Simulation summary

When Fm-3m HfB12(100) covered by Im-3m Li(100) is calculated with r2SCAN+rVV10, the work of separation is 3.11 J/m², the shortest distance across is 1.97 Å and the contact potential is -1.69 eV.
We ran r2SCAN+rVV10 on F-43m AlAs(100) covered by I41/amd In2S3(001) and found that its work of separation is 1.75 J/m², its shortest distance across is 2.25 Å and its interface dipole is 0.79 eV.
We ran r2SCAN+rVV10 on Immm CsS(011) covered by Cmcm Gd3NbO7(111) and found that its work of separation is 0.879 J/m², its shortest distance across is 2.80 Å and its interface dipole is 0.748 eV.
We ran r2SCAN+rVV10 on I4/mmm Sr4As2O(101) covered by R3c LiNbO3(11-20) and found that its work of separation is 1.17 J/m², its shortest distance across is 2.40 Å and its interface dipole is 1.68 eV.